First-principles data

Within r²SCAN+rVV10, CaEu2Te3 [P-3m1] is found to have a net magnetic moment μ of 2.33 μB/atom.
Within r²SCAN, PtPdAgO4 [Imma] is found to have a net magnetic moment μ of 0.00 μB/atom.
Within r²SCAN, HgLa5As2O [I4/mcm] is found to have a net magnetic moment μ of 0.00 μB/atom.
double perovskite OsInSr2O6 was studied in r²SCAN, where its net magnetic moment μ equals 0.00 μB/atom.
Al5ZnBa5 [P-6m2] was studied in r²SCAN, where its net magnetic moment μ equals 0.00 μB/atom.
CuAl2-type iron digermanide (under 9 GPa pressure) was studied in PBEsol+SOC, where its net magnetic moment μ equals 0.35 μB/atom.
Within r²SCAN, matlockite-type europium oxychloride is found to have a net magnetic moment μ of 2.00 μB/atom.
Within r²SCAN+U+rVV10, WK2Br2Cl4 [I4/m] is found to have a net magnetic moment μ of 0.00 μB/atom.
Within r²SCAN, BiEuSrBaO6 [P-1] is found to have a net magnetic moment μ of 0.60 μB/atom.
ZnCaSrP2 [Cmc21] was studied in HSE06, where its net magnetic moment μ equals 0.00 μB/atom.
Within r²SCAN, ZnSr2SbO6 [R-3] is found to have a net magnetic moment μ of 0.10 μB/atom.
GaTa3N6 [Pna21] was studied in r²SCAN, where its net magnetic moment μ equals 0.00 μB/atom.